Calculated properties

[r2SCAN+rVV10] technetium tetrachloride (Pbca): energy above the hull (EAH) = 0.0 meV atom⁻¹, cohesive energy per atom = 3.42 eV/atom, ρ_calc = 3.28 g cm⁻³; vs experiment: density = 3.3 g/cm³